{"compound": "CuFeIr2", "space_group": "C2/m", "method": "DFT (r2SCAN)", "energy above hull (E_hull) [meV per atom]": 73, "cohesion energy [eV/atom]": 5.74, "N(EF) [per eV per atom]": 0.69, "bare linear specific-heat coefficient γb [mJ/(mol K²)]": 6.52, "density ρ [g/cm³]": 15.75, "DFT+SOC formation energy [eV/atom]": -0.044}
{"compound": "AlGa2Ni9", "space_group": "P4/mmm", "method": "DFT (r2SCAN)", "energy above hull (E_hull) [meV per atom]": 0.0, "cohesion energy [eV/atom]": 4.59, "N(EF) [per eV per atom]": 0.51, "bare linear specific-heat coefficient γb [mJ/(mol K²)]": 14.5, "density ρ [g/cm³]": 8.71}
{"compound": "Au4Sc5Sn", "space_group": "P4/mmm", "method": "DFT (r2SCAN)", "energy above hull (E_hull) [meV per atom]": 51, "cohesion energy [eV/atom]": 4.50, "N(EF) [per eV per atom]": 0.67, "bare linear specific-heat coefficient γb [mJ/(mol K²)]": 15.8, "density ρ [g/cm³]": 9.36, "DFT+SOC formation energy [eV/atom]": -0.816}
{"compound": "CeGdP2Pd2", "space_group": "P-3m1", "method": "DFT (r2SCAN)", "energy above hull (E_hull) [meV per atom]": 1, "cohesion energy [eV/atom]": 5.19, "N(EF) [per eV per atom]": 0.22, "bare linear specific-heat coefficient γb [mJ/(mol K²)]": 3.12, "density ρ [g/cm³]": 7.99}
{"compound": "BaPd4F12", "space_group": "Im-3m", "method": "DFT (r2SCAN)", "energy above hull (E_hull) [meV per atom]": 75, "cohesion energy [eV/atom]": 3.61, "N(EF) [per eV per atom]": 0.14, "bare linear specific-heat coefficient γb [mJ/(mol K²)]": 5.6, "density ρ [g/cm³]": 4.63}
{"compound": "PtV2Se6", "space_group": "C2/m", "method": "r2SCAN+rVV10", "energy above hull (E_hull) [meV per atom]": 27, "cohesion energy [eV/atom]": 4.27, "N(EF) [per eV per atom]": 0.34, "bare linear specific-heat coefficient γb [mJ/(mol K²)]": 7.29, "density ρ [g/cm³]": 6.84, "DFT+SOC formation energy [eV/atom]": -0.690}
{"compound": "AuCaScSn", "space_group": "F-43m", "method": "DFT (r2SCAN)", "energy above hull (E_hull) [meV per atom]": 120, "cohesion energy [eV/atom]": 3.90, "N(EF) [per eV per atom]": 0.46, "bare linear specific-heat coefficient γb [mJ/(mol K²)]": 4.32, "density ρ [g/cm³]": 7.17, "DFT+SOC formation energy [eV/atom]": -0.707}
{"compound": "ScNiPtCu", "space_group": "Pmmm", "method": "DFT (r2SCAN)", "energy above hull (E_hull) [meV per atom]": 12, "cohesion energy [eV/atom]": 5.22, "N(EF) [per eV per atom]": 0.25, "bare linear specific-heat coefficient γb [mJ/(mol K²)]": 2.32, "density ρ [g/cm³]": 10.78, "DFT+SOC formation energy [eV/atom]": -0.648}